Calculated properties

Crystal & Symmetry & Method & Magnetisation [T] \\
\hline
TlCoFe2Br8 & P1, #1 & r2SCAN+U+rVV10 & 0.19 \\